Computed values

Calculations on orthorhombic Al<sub>2</sub>Ge<sub>2</sub>Se<sub>3</sub>S [Fmm2] with PET-MAD-S 1.6 (machine-learned potential) yield a volume of the conventional unit cell of 738.0 Å³, a number of formula units Z of 4 and a volume per atom of 23.06 Å³.
With HSE, we obtain for orthorhombic SrNb<sub>6</sub>O<sub>16</sub> [Amm2] a cell volume (46 atoms) of 587.4 Å³.
Calculations on trigonal AuCuZn [P3m1] with MACE-MPA-0 (machine-learned potential) yield a unit cell volume (Z = 1) of 44.61 Å³.
Calculations on LaYGaAl [F-43m] with GGA-PBEsol yield a unit cell volume of 386.4 Å³, a number of formula units Z of 4 and a volume per atom of 24.15 Å³.
Calculations on trigonal SrNiSO<sub>6</sub> [P312] with HISS+SOC yield a cell volume of 99.93 Å³, a number of atoms in the cell of 9 and a volume per atom of 11.10 Å³.
With PBEsol+D3(BJ), we obtain for orthorhombic Mg<sub>4</sub>STe<sub>3</sub> [Pmn2<sub>1</sub>] a volume of the unit cell of 473.1 Å³ and a number of formula units Z of 2.
Calculations on rhombohedral ZnGaAsS [R3m] with PET-MAD-S 1.6 (machine-learned potential) yield a cell volume (hexagonal axes) of 256.5 Å³ and a number of formula units Z of 3.
With SCAN0, we obtain for LaNaS2 [R3m] a unit cell volume (hexagonal axes, 12 atoms) of 314.5 Å³ and a volume per atom of 26.21 Å³.
With r²SCAN, we obtain for monoclinic Cd<sub>2</sub>HgC<sub>3</sub>N<sub>6</sub> [C2/m] a unit cell volume (24 atoms) of 326.5 Å³.
With r²SCAN, we obtain for monoclinic ScSe<sub>2</sub> [C2/m] a unit cell volume of 277.8 Å³ and a number of formula units Z of 4.
With r²SCAN, we obtain for orthorhombic MnCo<sub>4</sub>Ga<sub>3</sub> [Pmmm] a unit cell volume of 93.92 Å³ and a number of formula units Z of 1.
With r2SCAN+rVV10, we obtain for monoclinic HgPdS<sub>2</sub> [C2/c] a unit cell volume of 380.2 Å³ and a number of atoms in the cell of 16.
Calculations on rhombohedral CaNpCl<sub>6</sub> [R-3] with r2SCAN+rVV10 yield a unit cell volume (hexagonal axes, Z = 3) of 674.2 Å³.
Calculations on tetragonal CdInGaSe<sub>4</sub> [I-4] with r²SCAN yield a conventional cell volume (14 atoms) of 384.3 Å³.
Calculations on Cs2CuSc3Se6 [P321] with r2SCAN+rVV10 yield a conventional cell volume (Z = 2) of 688.1 Å³.
Calculations on RbGaHfSe3 [P21/m] with r2SCAN+rVV10 yield a cell volume (12 atoms) of 335.3 Å³.
With r²SCAN, we obtain for tetragonal Dy<sub>5</sub>Co<sub>2</sub>Au [I4/mcm] a cell volume V (Z = 4) of 737.3 Å³.
With GGA-PBEsol, we obtain for Hg3CdS4 [P-43m] a volume of the unit cell of 202.8 Å³ and a number of formula units Z of 1.
Calculations on Mo5Cr3 [P4/mmm] with PET-OMat-S (machine-learned potential) yield a unit-cell volume of 114.1 Å³ and a number of formula units Z of 1.
Calculations on rhombohedral In<sub>4</sub>AlN<sub>3</sub>As<sub>2</sub> [R3m] with GGA-PBE yield a volume of the unit cell (hexagonal axes) of 584.7 Å³ and a number of formula units Z of 3.
Calculations on monoclinic RhSbTeO<sub>6</sub> [Cc] with r2SCAN+rVV10 yield a conventional cell volume (Z = 4) of 425.9 Å³ and a volume per atom of 11.83 Å³.
Calculations on MoAlCu4 [C2] with HSE (remark: doubtful) yield a unit-cell volume (Z = 2) of 157.9 Å³.
With r²SCAN, we obtain for WRh3 [P63/mmc] a cell volume (Z = 2) of 112.3 Å³.
With r²SCAN, we obtain for orthorhombic ZrFeGe2 [No. 55] a unit cell volume of 762.2 Å³ and a number of atoms in the cell of 48.